DFT results

crystal & symmetry & theory & cell volume (Z = 2) [Å³] \\
\hline
Sc3NiCu2 & Cmmm, #65 & r²SCAN+rVV10 & 195.7 \\